When paraelectric LiNbO3 (space group R-3c) is calculated with PBEsol, the unit cell volume (hexagonal axes, 30 atoms) is 317.3 Å³.
When Ta2W8Zr (space group C2/m) is calculated with EAM (force field), the unit cell volume is 364.5 Å³ and the number of atoms in the cell is 22.